Calculated properties

CdAg2SiTe4(010) surface in Pmn2_1 | DFT (r2SCAN) | surface energy 0.14 J m-2
hexagonal GaInO3(10-10) surface in P6_3/mmc | DFT (r2SCAN) | surface energy 1.16 J m-2
Ba2CoN2 in I4/mmm, (001) surface, 19.0 Å film | SevenNet-0 (machine-learned potential) | surface energy 0.18 J m-2
ScBi3S6(201) surface in P2_1/m | r²SCAN+rVV10 | surface energy 0.48 J m-2
Ga3Ni3Ge(0001) surface in R-3m, NM calculation | DFT (r2SCAN) | surface energy 0.53 J m-2
YLa3O6(110) surface in Ia-3 | DFT (r2SCAN) | surface energy 0.96 J m-2
YMg10Ag2 in Fmmm, (001) surface, ending in half a plane of Mg over 2 Mg and 2 Mg | DFT (r2SCAN) | surface energy 0.86 J m-2
GaZnMn6Nb6Si4(10-11) surface in P-62m | DFT (r2SCAN) | surface energy 2.13 J m-2
Pd3Hf5(11-21) surface in P6_3/mcm | DFT (r2SCAN) | surface energy 1.81 J m-2
Al6Zn3La2(10-10) surface in P-62m, 20.1 Å thin film | mBEEF (remark: doubtful: it includes the strain energy of another functional's geometry) | surface energy 1.27 J m-2
C12N2F10 in C2/c, (110) surface | r²SCAN+rVV10 | surface energy 0.17 J m-2
NaTiO5As(110) surface in P2_1/c | r²SCAN+rVV10 | surface energy 0.90 J m-2
Mg3SbN(310) surface in Pm-3m | r²SCAN+rVV10 | surface energy 1.25 J m-2
CaPt3Si in I4mm, (100) surface, 8.0 Å film | hybrid DFT (HSE06) | surface energy 1.44 J m-2
YGd2H3O3(051) surface in Imm2 | DFT (r2SCAN) | surface energy 1.00 J m-2
BaMn2As2 (barium manganese arsenide) in I4/mmm, (001)-oriented surface | r²SCAN+rVV10 | surface energy 0.79 J m-2
Mo2PrTlO8(100) surface in P4/nnc, top layer 2 O, then 2 O and TlPrMo2 | DFT (r2SCAN) | surface energy 0.43 J m-2
CoHf4C2(011) surface in Cmcm | DFT (r2SCAN) | surface energy 2.42 J m-2
Ba2Pd3PtTl2In2 in P-4m2, (104) surface | DFT (r2SCAN) | surface energy 0.76 J m-2
Ti4CO5(100) surface in C2/m, 6.1 Å thin film | hybrid DFT (HSE06) (remark: doubtful: it includes the strain energy of another functional's geometry) | surface energy 0.70 J m-2
Os3V5B12(0001) surface in P-6m2 | DFT (r2SCAN) | surface energy 3.26 J m-2
Ti3Ru2Pt in P4/mmm, (110) surface, 8.8 Å film | vdW-DF2 (remark: doubtful: it includes the strain energy of another functional's geometry) | surface energy 1.46 J m-2
Nb2TaLiNa2O6(01-12) surface in R3m | DFT (r2SCAN) (remark: may be polar) | surface energy 1.74 J m-2
AlFeMnV(110) surface in F-43m, 4.0 Å thin film | vdW-DF2 (remark: doubtful: it includes the strain energy of another functional's geometry) | surface energy 1.81 J m-2